Compound; Symmetry; Functional; Volume of the conventional unit cell [Å³]; Number of formula units Z
Ni2PdIn3; Cmmm; r²SCAN; 218.5; 2